Computed values

tolbachite (CuCl2) by HSE06 hybrid DFT -> calculated energy band gap 3.02 eV
RhPtNiGa (F-43m), +0.75% biaxial strain in the (110) plane by DFT (PBEsol) -> calculated energy band gap 0.00 eV
NaAgCdSeS (P3m1), 1:1 superlattice by r²SCAN-L -> calculated energy band gap 0.00 eV
FeCu12In3 (P4/mmm), +4.5% uniaxial strain along [100] by DFT (PBEsol) -> calculated energy band gap 0.00 eV
NbSb3O8 (Pc) by HSE06 hybrid DFT -> calculated energy band gap 3.14 eV
PbSi2Ge3 (Imm2) by r2SCAN meta-GGA -> calculated energy band gap 0.00 eV
Bi2N2Se3 (P-1) by HSE06 hybrid DFT -> calculated energy band gap 1.26 eV
SrMgPdAg (R3m), (11-20) surface, 11.5 Å film by DFT (PBEsol) -> calculated energy band gap 0.00 eV
copper niobium vanadium oxide Cu2NbVO6 (R3), uniaxially strained by -4.5% along [0001] by DFT (PBEsol) -> calculated energy band gap 0.70 eV
calcium lanthanum titanium oxide CaLaTi2O6 (P2) by HSE06 hybrid DFT -> calculated energy band gap 0.91 eV
zinc-blende AgI by HSE06, corrected for spin-orbit coupling -> calculated energy band gap 2.23 eV; vs measured: band gap = 2.85 eV (γ)
Ba3Sn2O5S2 (I213) by HSE06 hybrid DFT -> calculated energy band gap 1.93 eV
lanthanum beryllium oxide La2Be2O5 (C2/c) by HSE06 hybrid DFT -> calculated energy band gap 5.69 eV
Sc4Zn3Al (R-3m) by r2SCAN meta-GGA -> calculated energy band gap 0.00 eV
cubic BaNbO3 by HSE06 hybrid DFT -> calculated energy band gap 0.00 eV
La2Y2PtCu3 (Pmm2), Pmm2 order with 75% unlike pairs by r2SCAN meta-GGA -> calculated energy band gap 0.00 eV
VP2O7 (Fdd2) by HSE06 hybrid DFT -> calculated energy band gap 4.25 eV
KGaSb4 (Pnma) by HSE06 hybrid DFT -> calculated energy band gap 0.80 eV
PdAuAl2 (Fm-3m) by r²SCAN+rVV10 -> calculated energy band gap 0.00 eV
RbK5O2Cl2 (Amm2) by HSE06 hybrid DFT -> calculated energy band gap 2.32 eV
SrRuSn3 intermetallic (I4mm), (100) surface plane, d_slab = 4.8 Å by r²SCAN+SOC -> calculated energy band gap 0.00 eV
Zn3Hg2STe4 (R3m) by vdW-DF-C09 -> calculated energy band gap 0.00 eV
Zr4O5N2 (P1) by HSE06 hybrid DFT -> calculated energy band gap 3.76 eV
LaV0.75Rh0.25O3 (P21/c), random substitutional alloy by HSE06 hybrid DFT -> calculated energy band gap 2.30 eV
RbCdSbBr3Cl3 (P1), uniaxial [100] strain of +1.6%, laterally clamped by HSE06 hybrid DFT -> calculated energy band gap 3.96 eV
Cs2AuBi (Cmcm) by HSE06 hybrid DFT -> calculated energy band gap 1.30 eV
Sc4Cu2AuGa intermetallic (R-3m) by r2SCAN meta-GGA -> calculated energy band gap 0.00 eV
ScSeF (C2/m), (001) in-plane biaxial strain of +1.5% by PBEsol0 -> calculated energy band gap 3.37 eV
MnAu2Ag6 intermetallic (P-1), uniaxially strained by +2% along [100] by HSE06 hybrid DFT -> calculated energy band gap 0.00 eV
platinum gallium silicide PtGaSi (P4/nmm), (100) surface plane, d_slab = 10.3 Å by HSE06 hybrid DFT -> calculated energy band gap 0.00 eV
iron vanadium sulfide FeV3S6 (P6322) by r2SCAN meta-GGA -> calculated energy band gap 0.00 eV
Li2CdSiO4 (Pmn21) by r2SCAN meta-GGA -> calculated energy band gap 3.48 eV